Formula	Case	Method	Remark	Vertical trap level above the valence band edge for q = 0 → +1 [eV]	Vertical (Franck–Condon) 0 → +1 transition level below the CBM [eV]	Vertical trap level above the valence band edge for q = 0 → -1 [eV]	Vertical (Franck–Condon) 0 → -1 transition level below the CBM [eV]
glassy Si–O (33.3 at.% Si and 66.7 at.% O)	Br-for-O substitution, mean across sites	HSE06	this method missed its lab check; a learned potential made the glass; HSE06 spreads holes too much in silica; only 1 of 6 sites gave a value	2.50	5.06	7.49	0.07